Computed values

- AcRbGeSe4 (P21, monoclinic): r²SCAN+rVV10 volume of the conventional unit cell 442.0 Å³, number of formula units Z 2